Simulation summary

Crystal  Space group  Case  Theory  Result
Y6Ni2Ag  Immm  -  DFT-r2SCAN  average Bader charge of Y 1.07 e; average Bader charge of Ni -2.00 e; average Bader charge of Ag -2.39 e
ordered BaZr0.5Ti0.5N2  P4mm, #99  temp. 600 K  DFT-r2SCAN  a-axis lattice thermal conductivity of a single 100 nm grain 2.8 W/mK; lattice thermal conductivity along the b axis within a single 100 nm grain 2.8 W/mK; lattice thermal conductivity κL of an individual 100 nm crystallite along the c axis 1.7 W/mK